Calculated properties

OsInOCl4 (C2/m, monoclinic) by DFT-LDA → conventional cell volume (Z = 2) 275.3 Å³